DFT results

hexagonal Mn3Ge (space group P63/mmc); DFT (r2SCAN); imaginary part of the dielectric constant due to interband transitions at 3 eV: 14; imaginary part of the dielectric constant due to interband transitions at 5 eV: 10
RhPtBi2 (space group P-3m1); DFT (r2SCAN); imaginary part of the dielectric constant due to interband transitions at 3 eV: 13; imaginary part of the dielectric constant due to interband transitions at 5 eV: 6.6
Zn2Ga (space group Pnma); DFT (r2SCAN); imaginary part of the dielectric constant due to interband transitions at 3 eV: 18; imaginary part of the dielectric constant due to interband transitions at 5 eV: 2.2
Hf2ZrAg (space group P4/mmm); DFT (r2SCAN); imaginary part of the dielectric constant due to interband transitions at 0.5 eV: 76; imaginary part of the dielectric constant due to interband transitions at 0.75 eV: 47; imaginary part of the dielectric constant due to interband transitions at 1 eV: 40; imaginary part of the dielectric constant due to interband transitions at 1.25 eV: 32; imaginary part of the dielectric constant due to interband transitions at 1.5 eV: 32; imaginary part of the dielectric constant due to interband transitions at 2 eV: 26
PaCoAu (space group Cmcm); DFT (r2SCAN); imaginary part of the dielectric constant due to interband transitions at 0.5 eV: 46; imaginary part of the dielectric constant due to interband transitions at 0.75 eV: 37; imaginary part of the dielectric constant due to interband transitions at 1 eV: 40; imaginary part of the dielectric constant due to interband transitions at 1.25 eV: 26; imaginary part of the dielectric constant due to interband transitions at 1.5 eV: 24; imaginary part of the dielectric constant due to interband transitions at 2 eV: 23
LaCoGa (space group P21/c); DFT (r2SCAN); imaginary part of the dielectric constant due to interband transitions at 0.5 eV: 54; imaginary part of the dielectric constant due to interband transitions at 0.75 eV: 32; imaginary part of the dielectric constant due to interband transitions at 1 eV: 25; imaginary part of the dielectric constant due to interband transitions at 1.25 eV: 21; imaginary part of the dielectric constant due to interband transitions at 1.5 eV: 22; imaginary part of the dielectric constant due to interband transitions at 2 eV: 22
SnBi2 (space group C2/m); r2SCAN+rVV10; imaginary part of the dielectric constant due to interband transitions at 3 eV: 1.3; imaginary part of the dielectric constant due to interband transitions at 5 eV: 0.55
YHfAl4 (space group F-43m); DFT (r2SCAN); imaginary part of the dielectric constant due to interband transitions at 3 eV: 16; imaginary part of the dielectric constant due to interband transitions at 5 eV: 9.4
Ti4GaC2Se (space group P-6m2); DFT (r2SCAN); imaginary part of the dielectric constant due to interband transitions at 0.5 eV: 50; imaginary part of the dielectric constant due to interband transitions at 0.75 eV: 47; imaginary part of the dielectric constant due to interband transitions at 1 eV: 33; imaginary part of the dielectric constant due to interband transitions at 1.25 eV: 29; imaginary part of the dielectric constant due to interband transitions at 1.5 eV: 20; imaginary part of the dielectric constant due to interband transitions at 2 eV: 18
La3Ru2Pd2Ge4 (space group Immm); DFT (r2SCAN); imaginary part of the dielectric constant due to interband transitions at 0.5 eV: 47; imaginary part of the dielectric constant due to interband transitions at 0.75 eV: 44; imaginary part of the dielectric constant due to interband transitions at 1 eV: 35; imaginary part of the dielectric constant due to interband transitions at 1.25 eV: 22; imaginary part of the dielectric constant due to interband transitions at 1.5 eV: 13; imaginary part of the dielectric constant due to interband transitions at 2 eV: 13
ScMg2Cu (space group Cmcm); DFT (r2SCAN); imaginary part of the dielectric constant due to interband transitions at 0.5 eV: 76; imaginary part of the dielectric constant due to interband transitions at 0.75 eV: 72; imaginary part of the dielectric constant due to interband transitions at 1 eV: 44; imaginary part of the dielectric constant due to interband transitions at 1.25 eV: 33; imaginary part of the dielectric constant due to interband transitions at 1.5 eV: 26; imaginary part of the dielectric constant due to interband transitions at 2 eV: 15
Sc2Mg2Ti (space group I4/mmm); DFT (r2SCAN); imaginary part of the dielectric constant due to interband transitions at 0.5 eV: 73; imaginary part of the dielectric constant due to interband transitions at 0.75 eV: 47; imaginary part of the dielectric constant due to interband transitions at 1 eV: 36; imaginary part of the dielectric constant due to interband transitions at 1.25 eV: 38; imaginary part of the dielectric constant due to interband transitions at 1.5 eV: 36; imaginary part of the dielectric constant due to interband transitions at 2 eV: 22